First-principles data

wurtz-stannite AgCd₂GaS₄
functional: r2SCAN
rate of change of band-gap energy with temperature at 300 K: -0.40 meV/K
zero-point renormalisation (ZPR) of Eg: -108 meV
Eg(300 K) − Eg(static lattice): -183 meV
change in band gap from 0 to 300 K: -75 meV
directionally averaged high-frequency permittivity: 5.70

wurtzite boron phosphide
functional: r2SCAN
lattice dilation term of the bandgap temperature coefficient at 300 K: 0.03 meV/K
lattice expansion contribution to the zero-point renormalization of the band gap: 36 meV
thermal expansion contribution to the band gap renormalization at 300 K (including zero-point expansion): 38 meV

cubic diamond (carbon)
functional: r2SCAN
rate of change of band-gap energy with temperature at 300 K: -0.09 meV/K
zero-point renormalisation (ZPR) of Eg: -365 meV
Eg(300 K) − Eg(static lattice): -373 meV
change in band gap from 0 to 300 K: -8 meV
⟨ħω_ph⟩: 122 meV

Ta₃N₅ (tantalum(V) nitride) (No. 63)
functional: r2SCAN
constant-volume temperature coefficient of the bandgap at 300 K: -0.05 meV/K
zero-point vibrational correction to the bandgap without lattice expansion: -148 meV
electron-phonon renormalization of the band gap at 300 K (fixed lattice): -152 meV

SiB3 (Imma)
functional: r2SCAN
rate of change of band-gap energy with temperature at 300 K: -0.19 meV/K
zero-point renormalisation (ZPR) of Eg: -158 meV
Eg(300 K) − Eg(static lattice): -184 meV
change in band gap from 0 to 300 K: -26 meV
directionally averaged high-frequency permittivity: 10.30

magnesium zinc sulfide MgZn₃S₄ (No. 121)
functional: r2SCAN
constant-volume temperature coefficient of the bandgap at 300 K: -0.51 meV/K
zero-point vibrational correction to the bandgap without lattice expansion: -127 meV
electron-phonon renormalization of the band gap at 300 K (fixed lattice): -226 meV

sapphire (alumina)
functional: r2SCAN
lattice dilation term of the bandgap temperature coefficient at 300 K: -0.21 meV/K
lattice expansion contribution to the zero-point renormalization of the band gap: -119 meV
thermal expansion contribution to the band gap renormalization at 300 K (including zero-point expansion): -146 meV